## monoclinic NbLi3OCl5 (space group P2/m)
r2SCAN+rVV10 results
cell volume: 367.6 Å³
number of formula units Z: 2

## SnPbInI7 (space group Cm)
LDA results
volume of the unit cell (Z = 2): 711.9 Å³
volume per atom: 35.59 Å³